At the r2SCAN+rVV10 shifted to the HSE06 gap level, Bi₂Ca₂Sr (No. 164) shows a calculated onset above band gap of 0.30 eV, an onset of direct absorption at 10 per μm of 2.16 eV, a direct absorption at 589 nm of 4.4 per μm and an efficiency of an ideal solar cell 0.5 μm thick by direct absorption of 25.0 %. According to r2SCAN+rVV10 shifted to the HSE06 gap, GeSbCl (No. 10) has a calculated onset above band gap of 0.22 eV, an onset of direct absorption at 10 per μm of 2.32 eV, a direct absorption at 589 nm of 3.2 per μm and an efficiency of an ideal solar cell 0.5 μm thick by direct absorption of 25.1 %. According to r2SCAN shifted to the HSE06 gap + SOC, Ga₃Fr₂ (No. 139) has a calculated onset above band gap of 0.54 eV, an onset of direct absorption at 10 per μm of 1.03 eV, a direct absorption at 589 nm of 66 per μm and an efficiency of an ideal solar cell 0.5 μm thick by direct absorption of 1.0 %. At the r2SCAN+U shifted to the HSE06 gap level, Co₃Cu₃Te₂O₁₆ (No. 1) shows a calculated onset above band gap of 0.08 eV, an onset of direct absorption at 10 per μm of 1.67 eV, a direct absorption at 589 nm of 32 per μm and an efficiency of an ideal solar cell 0.5 μm thick by direct absorption of 29.5 %. At the r2SCAN+rVV10 shifted to the HSE06 gap level, cupric bromide (CuBr₂) (No. 12) shows a calculated onset above band gap of 0.70 eV, an onset of direct absorption at 10 per μm of 2.31 eV, a direct absorption at 589 nm of 0.00 per μm and an efficiency of an ideal solar cell 0.5 μm thick by direct absorption of 10.9 %. At the r2SCAN shifted to the HSE06 gap level, FeRuTe4 (P2/m) shows a calculated onset above band gap of 0.51 eV, an onset of direct absorption at 10 per μm of 1.75 eV, a direct absorption at 589 nm of 24 per μm and an efficiency of an ideal solar cell 0.5 μm thick by direct absorption of 18.2 %. At the r2SCAN shifted to the HSE06 gap level, RhSnS (P21/c) shows a calculated onset above band gap of 0.38 eV, an onset of direct absorption at 10 per μm of 1.20 eV, a direct absorption at 589 nm of 38 per μm and an efficiency of an ideal solar cell 0.5 μm thick by direct absorption of 13.2 %. According to r2SCAN+U+rVV10 shifted to the HSE06 gap, Fe₂EuCl₈ (No. 13) has a calculated onset above band gap of 0.00 eV, an onset of direct absorption at 10 per μm of 1.22 eV and an efficiency of an ideal solar cell 0.5 μm thick by direct absorption of 24.9 %. At the r2SCAN+U shifted to the HSE06 gap level, Ga₂Fe₂Ca₃O₁₀ (No. 7) shows a calculated onset above band gap of 0.28 eV, an onset of direct absorption at 10 per μm of 1.91 eV, a direct absorption at 589 nm of 20 per μm and an efficiency of an ideal solar cell 0.5 μm thick by direct absorption of 25.1 %. At the r2SCAN+U shifted to the HSE06 gap level, Ti₆BaO₁₂ (No. 2) shows a calculated onset above band gap of 0.11 eV, an onset of direct absorption at 10 per μm of 1.61 eV and an efficiency of an ideal solar cell 0.5 μm thick by direct absorption of 29.0 %. At the r2SCAN shifted to the HSE06 gap level, Fe2Se3S (Pm) shows a calculated onset above band gap of 0.39 eV, an onset of direct absorption at 10 per μm of 2.11 eV, a direct absorption at 589 nm of 9.2 per μm and an efficiency of an ideal solar cell 0.5 μm thick by direct absorption of 17.4 %. According to r2SCAN+rVV10 shifted to the HSE06 gap, RbCsAsP₂ (No. 69) has a calculated onset above band gap of 0.37 eV, an onset of direct absorption at 10 per μm of 1.73 eV, a direct absorption at 589 nm of 30 per μm and an efficiency of an ideal solar cell 0.5 μm thick by direct absorption of 22.5 %. At the r2SCAN shifted to the HSE06 gap level, InTlNa₂S₄ (No. 10) shows a calculated onset above band gap of 0.68 eV, an onset of direct absorption at 10 per μm of 3.24 eV, a direct absorption at 589 nm of 0.61 per μm and an efficiency of an ideal solar cell 0.5 μm thick by direct absorption of 14.3 %. At the r2SCAN shifted to the HSE06 gap level, Ca5Si2As6 (Pbam) shows a calculated onset above band gap of 0.45 eV, an onset of direct absorption at 10 per μm of 2.28 eV, a direct absorption at 589 nm of 6.7 per μm and an efficiency of an ideal solar cell 0.5 μm thick by direct absorption of 17.2 %. At the r2SCAN shifted to the HSE06 gap level, AuPtF₆ (No. 2) shows a calculated onset above band gap of 0.03 eV, an onset of direct absorption at 10 per μm of 2.78 eV, a direct absorption at 589 nm of 0.00 per μm and an efficiency of an ideal solar cell 0.5 μm thick by direct absorption of 13.7 %. According to r2SCAN shifted to the HSE06 gap, ZrMg₂S₄ (No. 91) has a calculated onset above band gap of 0.49 eV, an onset of direct absorption at 10 per μm of 3.31 eV, a direct absorption at 589 nm of 0.00 per μm and an efficiency of an ideal solar cell 0.5 μm thick by direct absorption of 6.0 %. According to r2SCAN+rVV10 shifted to the HSE06 gap, NaGa2PaCl8 (P2/m) has a calculated onset above band gap of 0.25 eV, an onset of direct absorption at 10 per μm of 2.24 eV, a direct absorption at 589 nm of 0.88 per μm and an efficiency of an ideal solar cell 0.5 μm thick by direct absorption of 18.0 %. According to r2SCAN+rVV10 shifted to the HSE06 gap, K2SrNpTe4 (P2/m) has a calculated onset above band gap of 0.38 eV, an onset of direct absorption at 10 per μm of 1.79 eV, a direct absorption at 589 nm of 14 per μm and an efficiency of an ideal solar cell 0.5 μm thick by direct absorption of 21.4 %. According to r2SCAN+rVV10 shifted to the HSE06 gap, Ba₃OSeS (No. 11) has a calculated onset above band gap of 0.28 eV, an onset of direct absorption at 10 per μm of 3.49 eV, a direct absorption at 589 nm of 0.00 per μm and an efficiency of an ideal solar cell 0.5 μm thick by direct absorption of 6.0 %. At the r2SCAN+U shifted to the HSE06 gap level, FeCoLaSrO₆ (No. 8) shows a calculated onset above band gap of 0.82 eV, an onset of direct absorption at 10 per μm of 1.72 eV, a direct absorption at 589 nm of 43 per μm and an efficiency of an ideal solar cell 0.5 μm thick by direct absorption of 11.8 %. According to r2SCAN+rVV10 shifted to the HSE06 gap, CuTlRbCl₄ (No. 11) has a calculated onset above band gap of 0.07 eV, an onset of direct absorption at 10 per μm of 2.21 eV, a direct absorption at 589 nm of 0.00 per μm and an efficiency of an ideal solar cell 0.5 μm thick by direct absorption of 17.7 %. At the r2SCAN+rVV10 shifted to the HSE06 gap level, TaRb₂Cl₆ (No. 139) shows a calculated onset above band gap of 0.25 eV, an onset of direct absorption at 10 per μm of 2.73 eV, a direct absorption at 589 nm of 0.29 per μm and an efficiency of an ideal solar cell 0.5 μm thick by direct absorption of 6.8 %. According to r2SCAN+rVV10 shifted to the HSE06 gap, ScTeI (No. 59) has a calculated onset above band gap of 0.49 eV, an onset of direct absorption at 10 per μm of 2.46 eV, a direct absorption at 589 nm of 6.3 per μm and an efficiency of an ideal solar cell 0.5 μm thick by direct absorption of 17.3 %. At the r2SCAN shifted to the HSE06 gap level, AcTl₂Na₃O₆ (No. 12) shows a calculated onset above band gap of 0.60 eV, an onset of direct absorption at 10 per μm of 3.25 eV, a direct absorption at 589 nm of 0.00 per μm and an efficiency of an ideal solar cell 0.5 μm thick by direct absorption of 11.3 %. According to r2SCAN+rVV10 shifted to the HSE06 gap, PdTeO3 (C2/m) has a calculated onset above band gap of 0.39 eV, an onset of direct absorption at 10 per μm of 3.15 eV, a direct absorption at 589 nm of 0.00 per μm and an efficiency of an ideal solar cell 0.5 μm thick by direct absorption of 4.9 %. At the r2SCAN+rVV10 shifted to the HSE06 gap level, emplectite (CuBiS₂) shows a calculated onset above band gap of 0.38 eV, an onset of direct absorption at 10 per μm of 1.98 eV, a direct absorption at 589 nm of 16 per μm and an efficiency of an ideal solar cell 0.5 μm thick by direct absorption of 21.5 %. According to r2SCAN+rVV10 shifted to the HSE06 gap, barium chloroplatinate (BaPtCl₆) (No. 166) has a calculated onset above band gap of 0.22 eV, an onset of direct absorption at 10 per μm of 3.48 eV, a direct absorption at 589 nm of 0.00 per μm and an efficiency of an ideal solar cell 0.5 μm thick by direct absorption of 4.8 %. At the r2SCAN+rVV10 shifted to the HSE06 gap level, C18H16 (P21/c) shows a calculated onset above band gap of 0.11 eV, an onset of direct absorption at 10 per μm of 2.46 eV and a direct absorption at 589 nm of 0.00 per μm. At the r2SCAN+rVV10 shifted to the HSE06 gap level, HgGaSCl (P3m1) shows a calculated onset above band gap of 0.89 eV, an onset of direct absorption at 10 per μm of 2.63 eV, a direct absorption at 589 nm of 0.00 per μm and an efficiency of an ideal solar cell 0.5 μm thick by direct absorption of 9.0 %. At the r2SCAN+U+rVV10 shifted to the HSE06 gap level, Fe₂CuCl₈ (No. 12) shows a calculated onset above band gap of 0.38 eV, an onset of direct absorption at 10 per μm of 3.23 eV, a direct absorption at 589 nm of 0.00 per μm and an efficiency of an ideal solar cell 0.5 μm thick by direct absorption of 4.4 %. According to r2SCAN shifted to the HSE06 gap + SOC, PdCuBiTe₃ (No. 19) has a calculated onset above band gap of 0.23 eV, an onset of direct absorption at 10 per μm of 0.84 eV, a direct absorption at 589 nm of 74 per μm and an efficiency of an ideal solar cell 0.5 μm thick by direct absorption of 10.6 %. At the r2SCAN shifted to the HSE06 gap level, Sr3Mo2N6 (Imm2) shows a calculated onset above band gap of 0.37 eV, an onset of direct absorption at 10 per μm of 2.90 eV, a direct absorption at 589 nm of 0.00 per μm and an efficiency of an ideal solar cell 0.5 μm thick by direct absorption of 12.4 %.